{"compound": "AsPSe3", "space_group": "#143", "method": "DFT-r2SCAN", "theoretical density [g/cm^3]": 4.25, "decomposition energy (negative if stable) [meV/atom]": 70, "E_coh per atom [eV/atom]": 2.81}
{"compound": "MnPdF4", "space_group": "P2/c", "method": "r2SCAN+U", "theoretical density [g/cm^3]": 4.92, "decomposition energy (negative if stable) [meV/atom]": 19}
{"compound": "TiCrB2", "space_group": "Amm2", "method": "DFT-r2SCAN", "theoretical density [g/cm^3]": 5.46, "decomposition energy (negative if stable) [meV/atom]": 114, "E_coh per atom [eV/atom]": 5.86, "electronic density of states at the Fermi level N(E_F) [per eV per atom]": 0.17}
{"compound": "intermetallic NbCoNi", "space_group": "#74", "method": "DFT-r2SCAN", "theoretical density [g/cm^3]": 9.05, "decomposition energy (negative if stable) [meV/atom]": 71, "E_coh per atom [eV/atom]": 5.38, "electronic density of states at the Fermi level N(E_F) [per eV per atom]": 0.94}
{"compound": "LaNi2Ge2", "space_group": "I4/mmm", "method": "DFT-PBEsol", "theoretical density [g/cm^3]": 7.90, "electronic density of states at the Fermi level N(E_F) [per eV per atom]": 0.84}
{"compound": "Li5AgBi2", "space_group": "I-42d", "method": "DFT-PBE", "theoretical density [g/cm^3]": 6.00, "decomposition energy (negative if stable) [meV/atom]": 2, "E_coh per atom [eV/atom]": 2.41, "electronic density of states at the Fermi level N(E_F) [per eV per atom]": 0.002}
{"compound": "intermetallic InPb3", "space_group": "#166", "method": "DFT-r2SCAN", "theoretical density [g/cm^3]": 10.17, "E_coh per atom [eV/atom]": 2.70, "electronic density of states at the Fermi level N(E_F) [per eV per atom]": 0.50}
{"compound": "NaTa3N5 (sodium tantalum nitride)", "space_group": "#63", "method": "DFT-r2SCAN", "theoretical density [g/cm^3]": 9.98, "decomposition energy (negative if stable) [meV/atom]": 42, "E_coh per atom [eV/atom]": 6.60, "electronic density of states at the Fermi level N(E_F) [per eV per atom]": 0.258}
{"compound": "BaRu2Si2", "space_group": "I4/mmm", "method": "DFT-r2SCAN", "theoretical density [g/cm^3]": 6.35, "E_coh per atom [eV/atom]": 5.48, "electronic density of states at the Fermi level N(E_F) [per eV per atom]": 0.33}
{"compound": "Ga3Al2As3Te3", "space_group": "P31m", "method": "DFT-r2SCAN", "theoretical density [g/cm^3]": 4.91, "decomposition energy (negative if stable) [meV/atom]": 65, "E_coh per atom [eV/atom]": 3.27}
{"compound": "Tl2MnO3 (thallium manganese oxide)", "space_group": "#11", "method": "r2SCAN+U", "theoretical density [g/cm^3]": 7.15, "decomposition energy (negative if stable) [meV/atom]": 22}
{"compound": "Na3AuO", "space_group": "Pm-3m", "method": "r2SCAN+rVV10", "theoretical density [g/cm^3]": 5.10, "decomposition energy (negative if stable) [meV/atom]": 52, "E_coh per atom [eV/atom]": 2.91}